Simulation summary

With DFT-r2SCAN, we obtain for IrNi2 in Cmcm, no. 63 a formation energy from the elements of 0.03 eV per atom. Calculations on Ba2LaO6Pt in Fm-3m, no. 225 with DFT-r2SCAN yield an ε_2 at 0.5 eV excluding the intraband (Drude) term of 1.0, an ε_2 at 0.75 eV excluding the intraband (Drude) term of 0.22, an ε_2 at 1 eV excluding the intraband (Drude) term of 0.40, an ε_2 at 1.25 eV excluding the intraband (Drude) term of 0.98, an ε_2 at 1.5 eV excluding the intraband (Drude) term of 1.5 and an ε_2 at 2 eV excluding the intraband (Drude) term of 0.65. Calculations on WMoSe4 in P-6m2 with r2SCAN+SOC (remark: The undoped crystal's own electrons and holes change the coefficient by 10 μV/K or more up to 10¹⁸ per cm³ at 900 K, and the second set's often at heavier doping and lower temperature too. Those values hang on the gap, and on giving electrons and holes the same relaxation time. r2SCAN usually makes a gap too narrow. HSE06 gives these bands a gap of 1.27 eV) yield a Seebeck coefficient at zero doping and T = 600 K of -90 uV/K and a Seebeck coefficient at zero doping and T = 900 K of -34 uV/K. Calculations on CaMg6O8Zn in P4/mmm, no. 123 (at a temperature of 600 K) with DFT-r2SCAN yield a lattice component of thermal conductivity (κ_l) of 4.7 W/m-K, a κ_lat without phonon-isotope scattering of 4.8 W/m-K, a polycrystalline lattice thermal conductivity (100 nm grain size) of 3.5 W/m-K, a thermal diffusivity of the lattice of 1.2 mm²/s, a C_V per unit volume of 3.87 MJ/(m³ K) and a heat-capacity-weighted anharmonic linewidth (% of frequency) of 7.0. Calculations on BaN2SrZn in I4mm, no. 107 with DFT (LDA) yield an atomic volume of 19.6 Å^3/atom. Calculations on Ba4PoSe3 in Pmmm, no. 47 with r2SCAN shifted to the HSE06 gap+SOC yield a n(0) of 2.29, an electronic contribution to the dielectric constant of 5.24, a RI at 589 nm of 2.55, an optical birefringence (λ → ∞) of 0.009, a refractive-index anisotropy at 589 nm of 0.034 and a photon energy at which the direct absorption coefficient reaches 1 μm⁻¹ of 2.08 eV. Calculations on BaCaCl6Rb2 in P2_1/c, no. 14 with r2SCAN+rVV10 yield a calculated direct gap E_g^dir of 6.05 eV. With DFT-r2SCAN, we obtain for Hf3SSi2 in Pmmn, no. 59 a mass per unit volume of 10.16 g/cm3, an E_compound − E_competing phases of 72 meV per atom, an atomisation energy per atom of 6.29 eV per atom and a total DOS at the Fermi energy of 0.30 per eV per atom. Calculations on Mg2FeRuO6 in R3 (at 600 K) with r2SCAN+U yield a lattice component of thermal conductivity (κ_l) of 5.2 W/m-K, a κ_lat without phonon-isotope scattering of 5.2 W/m-K, a polycrystalline lattice thermal conductivity (100 nm grain size) of 3.9 W/m-K, a thermal diffusivity of the lattice of 1.4 mm²/s, a C_V per unit volume of 3.73 MJ/(m³ K) and a heat-capacity-weighted anharmonic linewidth (% of frequency) of 3.0. Calculations on H2OSe in Pca2_1, no. 29 with HSE06+BSE yield an E_B of the lowest-lying direct exciton of 0.827 eV and a refractive index at λ = 589 nm from the Bethe–Salpeter equation of 2.229. With DFT-r2SCAN, we obtain for ordered Ta1.5Nb1.5Sn in Pmm2, no. 25 a mean atoms-in-molecules (AIM) charge on Ta of 0.25 e, a mean atoms-in-molecules (AIM) charge on Nb of 0.37 e and a mean atoms-in-molecules (AIM) charge on Sn of -0.92 e. With r2SCAN+rVV10 with HSE06 band edges, we obtain for a Pb-on-Se antisite (Pb_Se) in rocksalt PbSe a ZPL position for electron capture by a center of charge +1 of 0.39 eV, a reorganization energy for electron capture by the q = +1 defect of 0.25 eV, a mean energy of the phonons coupled to electron capture by a center of charge +1 of 13 meV, a Huang–Rhys factor S (lower bound, electron capture, q = +1) of 18.8 and a classical barrier height E_b for radiationless electron capture at defect charge +1 of 0.02 eV. With DFT-r2SCAN, we obtain for BaFe4Sb12 in Im-3 a mean atoms-in-molecules (AIM) basin volume for Ba of 24.4 Å³, a mean atoms-in-molecules (AIM) basin volume for Fe of 13.7 Å³ and a mean atoms-in-molecules (AIM) basin volume for Sb of 26.4 Å³. Calculations on Co3Pt (221) in Pm-3m, no. 221 with DFT-r2SCAN yield a work function φ of 4.76 eV. With r2SCAN+rVV10, we obtain for CsLi2BaBr5 in P4/mmm an abs(C_Q) for Li of 0.011 MHz, a highest NQR transition frequency for Li of 0.006 MHz, a V_zz(Ba) of -1.45 ×10²¹ V/m², an EFG asymmetry parameter η at the Ba site of 0.00, an abs(C_Q) for Ba of 8.29 MHz and a highest NQR transition frequency for Ba of 4.14 MHz. Calculations on Co2MnMoNi4 in P4/mmm, no. 123 (1/1 SL) with PET-OMat-S (machine-learned potential) yield an atomic volume of 11.5 Å^3/atom. Calculations on Tm on Pb's site in rock-salt PbTe in Fm-3m (in the growth that favours it most) with r2SCAN+rVV10 with HSE06 band edges (remark: further charges may be stable) yield a ΔH_f (E_F = E_VBM + E_g/2) of -0.11 eV. Calculations on Ir2Pt in Immm with DFT-HSE06 yield a calculated energy band gap of 0.00 eV. With r2SCAN+U+rVV10, we obtain for Cl6Co2KNa in C2/c, no. 15 a per-atom electron population of the occupied K(3p) states of 6.0, a band center ε_3p − E_VBM of occupied K states of -11.61 eV, a per-atom electron population of the occupied Co(3d) states of 7.2, a band center ε_3d − E_VBM of occupied Co states of -2.88 eV, a per-atom electron population of the occupied Cl(3p) states of 5.7 and a band center ε_3p − E_VBM of occupied Cl states of -1.77 eV. Calculations on Ag2CuSbTe4 in I-42m with r2SCAN+rVV10 yield a V_zz(Ag) of -2.74 ×10²¹ V/m², an EFG asymmetry parameter η at the Ag site of 0.00, a V_zz(Cu) of 2.10 ×10²¹ V/m², an EFG asymmetry parameter η at the Cu site of 0.00, an abs(C_Q) for Cu of 11.2 MHz and a highest NQR transition frequency for Cu of 5.58 MHz. Calculations on Au2CaGeS4 in I222, no. 23 with r2SCAN+rVV10 yield a V_zz(Ca) of -3.53 ×10²¹ V/m², an EFG asymmetry parameter η at the Ca site of 0.17, an abs(C_Q) for Ca of 3.48 MHz, a highest NQR transition frequency for Ca of 0.743 MHz, a V_zz(Ge) of -0.57 ×10²¹ V/m² and an EFG asymmetry parameter η at the Ge site of 0.88. Calculations on Br8CsGa2Pa in P-1, no. 2 with r2SCAN+rVV10 yield a V_zz(Cs) of 5.47 ×10²¹ V/m², an EFG asymmetry parameter η at the Cs site of 0.61, an abs(C_Q) for Cs of 0.454 MHz, a highest NQR transition frequency for Cs of 0.094 MHz, a V_zz(Ga) of 8.43 ×10²¹ V/m² and an EFG asymmetry parameter η at the Ga site of 0.71. Calculations on the (10-12) surface of ScInW2O8 in P-3m1 (ending in half a plane of O over O, from the bulk band edges) with DFT-HSE06 yield a surface electron affinity χ of 3.01 eV. Calculations on CdCsSb in P4/nmm, no. 129 with PET-MAD-S 1.6 (machine-learned potential) yield an atomic volume of 36.8 Å^3/atom. Calculations on FeGa3Ta2 in P6_3/mmc, no. 194 with DFT-r2SCAN yield a mean atoms-in-molecules (AIM) basin volume for Ta of 16.4 Å³, a mean atoms-in-molecules (AIM) basin volume for Fe of 12.9 Å³ and a mean atoms-in-molecules (AIM) basin volume for Ga of 14.0 Å³. With r2SCAN+SOC, we obtain for Ti6PdIn in Pm-3 (at 1.5 GPa) an atomic volume of 16.7 Å^3/atom. With DFT-r2SCAN, we obtain for La3GaOS5 in Pnma a V_zz(Ga) of -7.76 ×10²¹ V/m², an EFG asymmetry parameter η at the Ga site of 0.49, an abs(C_Q) for Ga of 32.1 MHz, a highest NQR transition frequency for Ga of 16.7 MHz, a V_zz(O) of 0.94 ×10²¹ V/m² and an EFG asymmetry parameter η at the O site of 0.08. With r2SCAN+rVV10 shifted to the HSE06 gap, we obtain for SrHPO3·H2O in P2_1/c, no. 14 a photon energy at which the direct absorption coefficient reaches 1 μm⁻¹ of 8.00 eV, a calculated E_onset − E_g of 0.35 eV, a photon energy at which the direct absorption coefficient reaches 10 μm⁻¹ of 8.46 eV, a coefficient of direct absorption for 589 nm light of 0.00 per μm and a η_max of an ideal 0.5 μm thick solar cell (direct transitions only) of 0.0 %. Calculations on Sr2HfNbO6 in Fm-3m with DFT-r2SCAN yield an atomic volume of 13.6 Å^3/atom. Calculations on CoMn4Ni4Pt in P4/m, no. 83 with PBEsol+DMFT (remark: not the ground state) yield a max. long-lived d moment (PM state) of 3.367 Bohr magnetons and a maximum instantaneous local moment of a d shell of 3.569 Bohr magnetons. With r2SCAN+rVV10, we obtain for RbKNpBr6 in P-31c a density-of-states mass of conduction electrons of 14 mₑ, an effective density of states in the conduction band at 300 K of 1.4e+21 cm^-3, a separation between the lowest conduction band and the next one of the same spin of 0.00 eV, an exchange splitting between the conduction band minima of the two spin channels of 0.59 eV, a hole mass of 11 mₑ and a hole density-of-states effective mass of 9.5 mₑ. With DFT-r2SCAN, we obtain for GaGdO2 in P2_1, no. 4 a mass per unit volume of 7.22 g/cm3, an E_compound − E_competing phases of 75 meV per atom and a total DOS at the Fermi energy of 0.06 per eV per atom.